{"compound": "Ba₂BePaS₅", "space_group": "P2₁, No. 4", "method": "r2SCAN+rVV10", "nearest-neighbour bond length d(Be–S) [Å]": 1.97, "nearest-neighbour bond length d(Pa–S) [Å]": 2.63, "nearest-neighbour bond length d(Ba–S) [Å]": 3.05}
{"compound": "FeCo7", "space_group": "P4/mmm", "method": "DFT-r2SCAN", "reflectance (λ = 450 nm) [%]": 54, "reflectance (λ = 550 nm) [%]": 64, "reflectance (λ = 633 nm) [%]": 64, "reflectance (λ = 650 nm) [%]": 64}
{"compound": "Mg₄P₆N₁₂Se", "space_group": "I-43m, No. 217", "method": "DFT-r2SCAN", "electric field gradient Vzz at N [×10²¹ V/m²]": 5.71, "ηQ(N)": 0.61, "unsigned quadrupole coupling constant (QCC) of N [MHz]": 2.82, "frequency of the uppermost N NQR line [MHz]": 2.55, "electric field gradient Vzz at Se [×10²¹ V/m²]": 0.00}
{"compound": "Sr₇Ru₄O₁₉", "space_group": "C2/m, No. 12", "method": "DFT-r2SCAN", "elastic constant C46 [GPa]": 1.1}
{"compound": "alpha-GeS", "method": "r2SCAN+D4", "heat of formation [eV atom⁻¹]": -0.27, "expt.": "formation enthalpy = -69 kJ/mol (298 K)"}
{"compound": "C₃H₁₀CuO₈", "space_group": "P-1, No. 2", "method": "DFT-HSE06", "largest magnitude of the magnetisation integrated over one Cu-centred atomic sphere [μ_B]": 0.81}
{"compound": "AgAl3Sb2Te2", "space_group": "P-4m2", "method": "G₀W₀@r2SCAN (with r2SCAN's spin-orbit coupling added)", "calculated smallest direct gap from G0W0 with spin-orbit coupling [eV]": 1.64, "smallest vertical gap minus band gap by single-shot GW including spin-orbit effects [eV]": 0.00}
{"compound": "film of Al(111) [Fm-3m] on Ag₂SO₄(001) [Fddd]", "method": "r2SCAN+rVV10", "remark": "this method failed a lab check: work of separation", "work of separation [J/m²]": 1.36}
{"compound": "SOF₂", "space_group": "P2₁, No. 4", "system": "(11-1)-oriented surface", "method": "r2SCAN+rVV10", "surface energy γ [J/m²]": 0.21}
{"compound": "SrC2-II", "space_group": "C2/c", "method": "DFT-HSE06", "calculated band gap [eV]": 3.48}
{"compound": "Ti₄Rh₃Ir", "space_group": "P4/mmm, No. 123", "method": "DFT-r2SCAN", "mean imaginary part of the interband dielectric function from 800 to 2500 nm": 24}
{"compound": "CsNbS2", "space_group": "P-6m2", "method": "DFT-PBEsol", "heat of formation [eV atom⁻¹]": -1.21}
{"compound": "Ba2InSbO", "space_group": "P21/m", "method": "r2SCAN+rVV10", "average on-site force constant of Ba [N/m]": 70, "average on-site force constant of In [N/m]": 104, "average on-site force constant of Sb [N/m]": 70, "average on-site force constant of O [N/m]": 94}
{"compound": "KAg₃HfS₄", "space_group": "P-43m, No. 215", "method": "r2SCAN+rVV10", "DOS-weighted average of E − E_VBM over occupied S 3p states [eV]": -2.71}
{"compound": "Cs2CaCl2I2", "space_group": "I4/mmm", "method": "r2SCAN+D4", "calculated band gap [eV]": 4.94}
{"compound": "MgTi₇V₇O₂₄(SO₄)", "space_group": "P1, No. 1", "method": "r2SCAN+U", "cell volume per atom [A^3/atom]": 12.2}